Calculations on PdNiSc2 (space group P4/mmm) with optB88-vdW yield an average volume per atom of 17 Å³ per atom. Calculations on SnAg6Te4 (space group Fmm2) with r²SCAN+rVV10 yield an elastic constant C11 of 58.1 GPa, an elastic constant C12 of 41.4 GPa, an elastic constant C13 of 43.0 GPa, an elastic constant C22 of 67.8 GPa, an elastic constant C23 of 47.7 GPa and an elastic constant C33 of 81.5 GPa.